Computed values

Formula, Symmetry, Case, Functional, Remark, Result
Ba(BF₄)₂, C2/m, small electron polaron, r²SCAN, -, self-trapping energy E_ST 0.93 eV; level depth from the CBM (E_CBM − E) 2.55 eV; lattice distortion energy 1.62 eV
TaZr₃SnO₁₀, R3m, -, r²SCAN, -, mass per unit volume 7.275 g cm⁻³; mean nearest-neighbour (NN) spacing 2.145 Å; a 3.591 Å; lattice constant c 44.96 Å; ⟨d⟩ from the Ta site to its 8 NNs 2.121 Å
La/BP(001), -, -, r2SCAN with HSE06 band edges, this method failed a lab check: a barrier's change between two contacts on one III–V crystal; this method failed a lab check: a barrier's change between two nitrides or other such compounds on Si or Ge, electron barrier height 0.831 eV; hole barrier height 1.12 eV
amorphous Ge42Se58, -, -, r2SCAN+rVV10, a learned potential made the glass, mass density ρ_m 4.529 g cm⁻³; Young's modulus 22.251 GPa; mean coordination number 2.820; average bond distance 2.430 Å; per-atom formation energy -0.168 eV per atom